r²SCAN+rVV10 run on TiMoTe3F (space group P3m1) finished: magnetic moment = 1.00 μB/formula unit
DFT-PBEsol run on NaLaMgTeO6 (space group P21) finished: net magnetic moment = 0.00 μB/formula unit
r²SCAN+rVV10 run on Be4SeS3 (space group P-43m) finished: total magnetic moment = 0.00 μB/formula unit
DFT-r2SCAN run on KAg2SbS4 (space group I-42m) finished: total spin moment = 0.00 μB/formula unit
DFT-r2SCAN run on Hg5CdZn2S8 (space group P-42m) finished: total moment μ_tot = 0.00 μB per formula unit
vdW-DF-cx run on Ni3Au3Pd2 (space group C222) (remark: another spin order may be lower) finished: net moment per formula unit = 1.94 μB
DFT-r2SCAN run on MgAu2Sn3 (space group Pn-3m) finished: net magnetic moment = 0.00 μB/formula unit
DFT-r2SCAN run on YCoSi2 (space group Cmcm) finished: magnetic moment per formula unit = 0.00 μB
DFT-r2SCAN run on TlCuAsO4 (space group C2/c) finished: total moment μ_tot = 0.00 μB per formula unit
optB88-vdW run on Fe2Ni5 (space group Immm) (remark: another spin order may be lower) finished: total spin moment per formula unit = 8.31 μB
DFT-r2SCAN run on V2ZnC MAX phase finished: magnetic moment per formula unit = 0.00 μB
DFT-r2SCAN run on NaYTiO4 (space group P-421m) finished: net magnetic moment = 0.00 μB/formula unit